W2GaP (No. 99)
functional: PET-OMAD-S (machine-learned potential)
volume of the unit cell: 57.42 Å³
number of atoms in the cell: 4
volume per atom: 14.35 Å³

Na2CaSi4 (R-3m)
functional: r2SCAN+rVV10
volume of the unit cell (hexagonal axes): 507.6 Å³
number of atoms in the cell: 21

La2MgHfO6 (P21/c)
functional: r2SCAN
volume of the unit cell: 263.0 Å³
number of formula units Z: 2

LaYPd2In4 (No. 38)
functional: r2SCAN
volume of the unit cell: 367.1 Å³
number of atoms in the cell: 16